At the r²SCAN+rVV10 level, the (11-4) surface of Zn4MnTe5 (Cm) (ending in Zn4MnTe5 over Zn4MnTe5) shows an average surface energy of the two slab faces of 0.46 J/m^2 and an average isotropic surface stress (positive = tensile) of 0.3 N/m.
According to DFT (r2SCAN), CaAg$_{9}$Sn$_{2}$ (R$\bar{3}$m) has a R at λ = 450 nm of 59 %, a R at λ = 550 nm of 75 %, a R at λ = 633 nm of 79 % and a R at λ = 650 nm of 79 %.